Calculated properties

Task: estimate the r2SCAN+U result for F2 Fe1 Li1 O8 P2 V1 (P1, #1).
Answer: effective mass of holes at 12° to the a-axis 19 m0 and hole effective mass at 14° from the c* axis 43 m0

Task: estimate the r2SCAN meta-GGA result for Am2 O16 Zr7 (R-3, #148).
Answer: c-axis hole effective mass 32 m0

Q: What does r2SCAN meta-GGA give for HgPdP2O7 (C2/c)?
A: The c-axis hole effective mass is 2.3 m0, the mh* (∥ b) is 34 m0 and the effective mass of holes normal to the (100) plane is 39 m0.

Q: What does r2SCAN+rVV10 give for Al1 K3 S3 (C2/m, #12)?
A: The mh* (∥ b) is 3.1 m0, the valence-band hole effective mass at an angle of 4° to the reciprocal axis a* is 5.0 m0 and the hole effective mass at 4° from the c axis is 17 m0.

Q: What does r2SCAN meta-GGA give for Sc1 Se3 Sm1 (Cmcm, #63)?
A: The c-axis hole effective mass is 0.29 m0, the mh* (∥ b) is 0.94 m0 and the a-axis hole effective mass is 0.96 m0.

Task: estimate the r2SCAN+rVV10 result for C₅H₉N₉ (P2₁/m, #11).
Answer: effective mass of holes along c* 1.9 m0, mh* (∥ b) 3.5 m0 and a-axis hole effective mass 16 m0

Q: What does r2SCAN meta-GGA give for Fr1 O2 Sm1 (R-3m, #166)?
A: The hole effective mass in the ab plane is 2.4 m0 and the c-axis hole effective mass is 0.96 m0.

Q: What does r2SCAN meta-GGA give for Cd2 O6 Tl2 U1 (C2/m, #12)?
A: The c-axis hole effective mass is 0.67 m0, the mh* (∥ b) is 0.71 m0 and the effective mass of holes normal to the (100) plane is 0.99 m0.

Q: What does r2SCAN meta-GGA give for F12 Hf3 K2 O1 (R-3m, #166)?
A: The hole effective mass in the ab plane is 32 m0.

Q: What does r2SCAN+rVV10 give for Cd1 Cs1 Se3 Tb1 (Cmcm, #63)?
A: The a-axis hole effective mass is 0.34 m0, the c-axis hole effective mass is 1.7 m0 and the mh* (∥ b) is 3.4 m0.

Task: estimate the r2SCAN+U result for Mo1 O2 Sc1 (C2/c, #15).
Answer: c-axis hole effective mass 0.41 m0, mh* (∥ b) 1.2 m0 and effective mass of holes normal to the (100) plane 12 m0

Task: estimate the r2SCAN+rVV10 result for Bi6 Ge1 Te10 (R-3m, #166).
Answer: hole effective mass in the ab plane 0.20 m0 and c-axis hole effective mass 2.5 m0

Task: estimate the r2SCAN meta-GGA result for Er1 Mo1 O6 Pa1 (P4₂nm, #102).
Answer: hole effective mass in the ab plane 17 m0 and c-axis hole effective mass 11 m0

Q: What does r2SCAN+rVV10 give for ordered Cs₁.₅K₀.₅TlBr₃ (C2/m, #12)?
A: The hole mass mh at 13 degrees from [10−1] is 2.1 m0, the mh* (∥ b) is 4.5 m0 and the hole mass mh at 13 degrees from [101] is 8.3 m0.

Task: estimate the r2SCAN+U+rVV10 result for Br2 Fe1 O2 Sc1 (Pmm2, #25).
Answer: a-axis hole effective mass 0.90 m0, mh* (∥ b) 1.2 m0 and c-axis hole effective mass 16 m0

Task: estimate the r2SCAN+rVV10 result for Cr1 Sb1 Se3 (Pnma, #62).
Answer: a-axis hole effective mass 0.67 m0, mh* (∥ b) 0.68 m0 and c-axis hole effective mass 1.1 m0

Q: What does r2SCAN meta-GGA give for MgZn2TeO6 (C2/c)?
A: The mh* (∥ b) is 3.0 m0, the hole mass mh at 19 degrees from [101] is 3.7 m0 and the hole mass mh at 17 degrees from [10−1] is 9.8 m0.

Task: estimate the r2SCAN+rVV10 result for Cl2 I4 Rb2 Th1 (C2/m, #12).
Answer: mh* (∥ b) 1.2 m0, hole mass mh at 3 degrees from [101] 2.6 m0 and hole effective mass at 22° from the c axis 5.5 m0

Task: estimate the r2SCAN meta-GGA result for B1 Cu1 S1 Se1 (I2₁2₁2₁, #24).
Answer: c-axis hole effective mass 0.82 m0, a-axis hole effective mass 0.85 m0 and mh* (∥ b) 0.97 m0

Task: estimate the r2SCAN meta-GGA result for Cs1 F6 Na1 Si1 (P312, #149).
Answer: c-axis hole effective mass 27 m0

Q: What does r2SCAN+rVV10 give for C₁₂H₁₂Cl₃N₂Sb (P-1, #2)?
A: The hole mass mh at 13 degrees from [110] is 2.7 m0, the hole mass mh at 15 degrees from [1−10] is 5.2 m0 and the hole effective mass at 7° from the c* axis is 17 m0.

Task: estimate the r2SCAN meta-GGA result for Cu1 Eu1 S2 Sc1 Se1 (Cmcm, #63).
Answer: a-axis hole effective mass 16 m0 and mh* (∥ b) 45 m0

Q: What does r2SCAN meta-GGA give for In3 O8 Rb3 Sn1 (R-3m, #166)?
A: The hole effective mass in the ab plane is 2.6 m0 and the c-axis hole effective mass is 6.9 m0.

Q: What does r2SCAN+U give for Cs1 K2 Mn1 O8 P2 (C2/m, #12)?
A: The valence-band hole effective mass at an angle of 12° to the reciprocal axis a* is 7.6 m0, the mh* (∥ b) is 14 m0 and the hole effective mass at 12° from the c axis is 19 m0.